When Fe_Hf in hafnium disulphide (R-3m, No. 166) (growth conditions giving the lowest defect formation energy) is calculated with r2SCAN+rVV10 with HSE06 band edges, the formation energy with Fermi level in mid gap is 1.46 eV.